Calculated properties

At the r2SCAN meta-GGA level, Na3Y2ScS6 in C2/m shows a ρ_calc of 3.07 g/cm^3, an E_hull (compound itself excluded from the hull) of 8 meV per atom and a cohesive energy of 4.86 eV atom⁻¹.
At the r2SCAN+rVV10 level, NdScTe6 in C2/m shows a ρ_calc of 6.67 g/cm^3, an E_hull (compound itself excluded from the hull) of 47 meV per atom and a D(EF) of 0.20 per eV per atom.
At the r2SCAN meta-GGA level, tetragonal Sr2Mg3AgSn4 in #115 shows a ρ_calc of 5.05 g/cm^3.
At the r2SCAN meta-GGA level, amorphous Zr67W22Mo11 (remark: a learned potential made the glass) shows a volumetric mass density of 8.973 g/cm^3, a mean coordination number (MCN) of 12.5, an avg. bond length of 3.102 Å and a formation energy of 0.179 eV atom⁻¹.
According to r2SCAN meta-GGA, monoclinic IrBiP in #14 has a ρ_calc of 12.03 g/cm^3, an average nearest-neighbor distance of 2.452 Å, a lattice parameter along the a axis of 6.417 Å, a lattice parameter b of 6.308 Å, a c-axis length of 6.389 Å and an interaxial angle β in the conventional cell of 112.6 °.
According to r2SCAN+rVV10, tetragonal Zr2Pd in #140 has a ρ_calc of 8.01 g/cm^3, a cohesive energy of 5.94 eV atom⁻¹ and a D(EF) of 1.029 per eV per atom. When Zr2Pd (amorphous) is measured, the density is 7.85 g/cm³ (melt-spun metallic glass, nominal composition).
According to r2SCAN+rVV10, chalcopyrite lithium indium selenide has a ρ_calc of 4.50 g/cm^3 and a cohesive energy of 3.44 eV atom⁻¹. Experiment gives LiInSe2 (orthorhombic, Pna21) a density of 4.47 g/cm³.
At the r2SCAN meta-GGA level, MgAlSiAs3 in C2221 shows a ρ_calc of 3.63 g/cm^3, an E_hull (compound itself excluded from the hull) of 18 meV per atom and a cohesive energy of 3.57 eV atom⁻¹.
According to r2SCAN+rVV10, melt-quenched amorphous Ge47Sb17Se21Te15 (remark: a learned potential made the glass) has a volumetric mass density of 5.314 g/cm^3, an elastic modulus of 35.885 GPa, a mean coordination number (MCN) of 3.160, an avg. bond length of 2.596 Å and a formation energy of 0.018 eV atom⁻¹.
At the r2SCAN+U+rVV10 level, Co3O2(TeO3) in P-1 shows a ρ_calc of 6.06 g/cm^3 and an E_hull (compound itself excluded from the hull) of 69 meV per atom.
At the r2SCAN+rVV10 level, melt-quenched amorphous Al0.76B0.18Si0.06O1.53 (remark: a learned potential made the glass) shows a density d of 3.00 g/cm^3.
According to r2SCAN+rVV10, monoclinic Bi4GeS7 in #8 has a ρ_calc of 6.36 g/cm^3.
According to HSE06 hybrid DFT, rhombohedral MgAl2SiO6 in #146 has a ρ_calc of 3.924 g/cm^3, an average nearest-neighbor distance of 1.823 Å, a lattice parameter along the a axis of 4.768 Å, a c-axis length of 13.05 Å and a mean Si-site bond distance (CN = 6) of 1.797 Å.
According to r2SCAN meta-GGA, Zr3Bi in I-4 has a ρ_calc of 8.30 g/cm^3, an E_hull (compound itself excluded from the hull) of -12 meV per atom, a cohesive energy of 5.16 eV atom⁻¹ and a D(EF) of 0.59 per eV per atom.
According to r2SCAN meta-GGA, orthorhombic Mn5Fe5Si6 in #38 has a ρ_calc of 6.24 g/cm^3.
At the r2SCAN meta-GGA level, rhombohedral CeB2C in #166 shows a ρ_calc of 6.06 g/cm^3, an E_hull (compound itself excluded from the hull) of -29 meV per atom, a cohesive energy of 6.59 eV atom⁻¹ and a D(EF) of 0.54 per eV per atom.
At the r2SCAN meta-GGA level, monoclinic Ba3BeO3(O2) in #11 shows a ρ_calc of 5.00 g/cm^3, an E_hull (compound itself excluded from the hull) of 59 meV per atom and a cohesive energy of 5.23 eV atom⁻¹.
At the r2SCAN+rVV10 level, melt-quenched amorphous Hf0.65Nb0.35O2.175 (remark: a learned potential made the glass) shows a volumetric mass density of 7.698 g/cm^3, an elastic modulus of 130.767 GPa, a mean cation coordination number of 6.312, an avg. bond length of 2.068 Å and a formation energy of -3.402 eV atom⁻¹.
At the HSE06 hybrid DFT level, InGa2AlAs4 in I-4 shows a ρ_calc of 4.982 g/cm^3, an average nearest-neighbor distance of 2.483 Å, a lattice parameter along the a axis of 5.791 Å, a c-axis length of 11.55 Å and a mean As-site bond distance (CN = 4) of 2.507 Å.
According to r2SCAN meta-GGA, monoclinic CsAsF4 (cesium tetrafluoroarsenate(III)) in #4 has a ρ_calc of 3.75 g/cm^3, an E_hull (compound itself excluded from the hull) of -16 meV per atom and a cohesive energy of 3.73 eV atom⁻¹.
According to r2SCAN+rVV10, monoclinic V2O5 (vanadium(V) oxide) in #8 has a ρ_calc of 3.44 g/cm^3, an E_hull (compound itself excluded from the hull) of 41 meV per atom and a cohesive energy of 5.88 eV atom⁻¹. As measured, V2O5 (Pmmn) has a density of 3.357 g/cm³. As measured, V2O5 (orthorhombic, Pmmn) has a cohesive energy of 3802 kJ/mol (atomization energy at 0 K).
According to r2SCAN meta-GGA, zircon-type scandium vanadate has a ρ_calc of 3.78 g/cm^3, an E_hull (compound itself excluded from the hull) of -55 meV per atom and a cohesive energy of 6.48 eV atom⁻¹. In experiments on ScVO4 (I41/amd), the density is 3600 kg/m³.
At the r2SCAN meta-GGA level, cubic Ni2BeSi in #225 shows a ρ_calc of 6.55 g/cm^3, an E_hull (compound itself excluded from the hull) of -26 meV per atom, a cohesive energy of 4.96 eV atom⁻¹ and a D(EF) of 0.39 per eV per atom.
According to r2SCAN meta-GGA, Ho3Cu3AlSi2 in Amm2 has a ρ_calc of 7.98 g/cm^3, an E_hull (compound itself excluded from the hull) of 33 meV per atom and a D(EF) of 0.36 per eV per atom.